Computed values

r2SCAN run on Sm₃Ga₂ (I4/mcm, tetragonal) finished: shortest Ga–Ga bond length = 2.78 Å, shortest Sm–Ga bond length = 2.98 Å
r2SCAN+U run on Mn₃Ti₃Sb₂O₁₆ (P1, triclinic) finished: Mn 3d orbital occupancy per atom = 4.9, occupied Mn 3d band center relative to the valence band maximum = -4.22 eV, Ti 3d orbital occupancy per atom = 1.9, occupied Ti 3d band center relative to the valence band maximum = -4.43 eV, Sb 5s orbital occupancy per atom = 0.7, occupied Sb 5s band center relative to the valence band maximum = -9.15 eV
r2SCAN with spin–orbit coupling run on CsSc2F7 (Cmmm) finished: r2SCAN-calculated gap including spin-orbit effects = 6.17 eV
r2SCAN run on Hf2TaNiSi4 (Pmm2) finished: atomic volume = 15.5 Å^3/atom
PET-OMAD-S (machine-learned potential) run on In₃AlNSb₃ (Amm2, orthorhombic) finished: frequency of the lowest Γ-point optical mode (negative values denote imaginary frequencies) = 21.99 cm^-1
r2SCAN+rVV10 run on fcc Au (111)/rhombohedral Al₄C₃ (0001) stack (remark: this method failed a lab check: work of separation) finished: ideal work of separation (W_sep) = 1.09 J/m^2
r2SCAN run on Zr₅AlPb₃ (P6₃/mcm, hexagonal) finished: mean imaginary dielectric constant ε₂ due to interband transitions at wavelengths of 800 to 2500 nm = 27
HSE06 run on BaLiBSe₃ (C2/m, monoclinic), at 6 GPa finished: theoretical band gap = 1.82 eV